Calculated properties

We ran SevenNet-l3i5 (machine-learned potential) on trigonal Al$_{6}$PAs$_{3}$Sb$_{2}$ (P3m1) and found that its volume of the conventional unit cell is 301.8 Å³ and its number of atoms in the cell is 12. When monoclinic TiSn$_{3}$S$_{2}$Se$_{6}$ (Cm) is calculated with HSE06+D3, the unit cell volume is 600.3 Å³ and the number of formula units Z is 2. We ran DFT-r2SCAN on SnGe6Si (P3m1) and found that its volume of the unit cell is 191.6 Å³ and its number of atoms in the cell is 8. When TaNb2W3 (P4/mmm) is calculated with vdW-DF3-opt2, the volume of the conventional unit cell is 99.99 Å³ and the number of formula units Z is 1. When trigonal BaLa$_{2}$O$_{3}$ (P$\bar{3}$m1) is calculated with DFT-PBEsol, the cell volume (6 atoms) is 105.8 Å³ and the volume per atom is 17.64 Å³. When cubic ScTi$_{3}$N$_{4}$ (Pm$\bar{3}$m) is calculated with DFT-r2SCAN, the volume of the unit cell (8 atoms) is 79.12 Å³. We ran EAM (force field) on cubic TiAl$_{2}$ (Fm$\bar{3}$m) and found that its unit-cell volume is 255.1 Å³ and its number of atoms in the cell is 12. When rhombohedral Na$_{2}$NiO$_{2}$ (R$\bar{3}$m) is calculated with HISS (remark: doubtful: it relaxed to a cell whose proportions differ from the given one's by over 8%), the conventional cell volume (hexagonal axes) is 221.1 Å³ and the number of formula units Z is 3. When orthorhombic Cd$_{3}$HgSeS$_{3}$ (Ima2) is calculated with DFT-HSE06, the unit-cell volume is 848.5 Å³ and the number of formula units Z is 4. We ran PET-OMat-S (machine-learned potential) on hexagonal Y$_{3}$AuAl$_{3}$Si$_{2}$ (P$\bar{6}$2m) and found that its unit-cell volume is 179.0 Å³, its number of atoms in the cell is 9 and its volume per atom is 19.89 Å³. When tetragonal MoCr$_{7}$ (I4/mmm) is calculated with r2SCAN-L, the unit cell volume is 190.3 Å³ and the number of formula units Z is 2. We ran r2SCAN+SOC on tetragonal YRhInAl$_{4}$ (P4/mmm) and found that its cell volume is 131.7 Å³, its number of formula units Z is 1 and its volume per atom is 18.82 Å³. When monoclinic SrCu$_{2}$(TeO$_{3}$)$_{2}$Cl$_{2}$ (P2$_{1}$) is calculated with DFT-r2SCAN, the unit-cell volume (26 atoms) is 433.7 Å³. We ran r2SCAN+D3(BJ) on δ-Sb$_{2}$Te and found that its volume of the conventional unit cell (9 atoms) is 285.7 Å³. When spinel magnesium scandium selenide (Fd$\bar{3}$m) is calculated with DFT-PBEsol, the unit-cell volume (56 atoms) is 1367 Å³. When tetragonal ZrV$_{2}$N$_{3}$ (P4/nmm) is calculated with DFT-r2SCAN, the unit cell volume is 120.3 Å³ and the number of atoms in the cell is 12. We ran DFT-PBE on inverse perovskite Ba$_{3}$PbO and found that its unit cell volume is 169.9 Å³, its number of formula units Z is 1 and its volume per atom is 33.97 Å³. We ran PBEsol+D3(BJ)-ATM on chalcopyrite magnesium silicon arsenide and found that its conventional cell volume is 362.4 Å³ and its number of atoms in the cell is 16. We ran PET-OMat-S (machine-learned potential) on hexagonal Ta$_{5}$N$_{6}$ (P6$_{3}$/mcm) and found that its volume of the conventional unit cell (22 atoms) is 245.4 Å³. We ran r2SCAN+rVV10 on monoclinic CuZnI₃ (Cm) and found that its unit cell volume (10 atoms) is 319.1 Å³. When SrCaO4 (P2/c) is calculated with DFT-r2SCAN, the unit-cell volume is 166.0 Å³, the number of atoms in the cell is 12 and the volume per atom is 13.83 Å³. We ran DFT-PBEsol on VNiGe (P-6m2) and found that its volume of the unit cell is 37.69 Å³, its number of formula units Z is 1 and its volume per atom is 12.56 Å³. When rhombohedral lead(II) titanate (R3m) is calculated with SevenNet-l3i5+D3(BJ) (machine-learned potential), the conventional cell volume (hexagonal axes) is 188.8 Å³ and the number of atoms in the cell is 15. We ran GAM on orthorhombic Al$_{3}$B$_{2}$As$_{5}$ (Imm2) and found that its cell volume (Z = 2) is 389.2 Å³.